{"compound": "AlZn3Pt4", "space_group": "P4/mmm, no. 123", "method": "DFT (r2SCAN)", "conventional cell volume (8 atoms) [Å³]": 113.7}
{"compound": "Ta7Ti2O9", "space_group": "P4/mmm, no. 123", "method": "DFT (PBE)", "conventional cell volume (Z = 1) [Å³]": 222.7, "volume per atom [Å³]": 12.37}
{"compound": "ScRbCs2F6", "space_group": "Fm-3m, no. 225", "method": "DFT (r2SCAN)", "conventional cell volume [Å³]": 823.1, "number of atoms in the cell": 40, "volume per atom [Å³]": 20.58}
{"compound": "TiZr5N6", "space_group": "C2/m, no. 12", "method": "optB88-vdW", "conventional cell volume (Z = 2) [Å³]": 284.3}